Calculated properties

crystal & symmetry & theory & volume per atom [Å3/atom] \\
\hline
CsRh$_{4}$Zn$_{2}$P$_{2}$ & P4/mmm & DFT (r2SCAN) & 18.6 \\
K$_{2}$PdH$_{4}$ & I4/mmm & rev-vdW-DF2 & 18.2 \\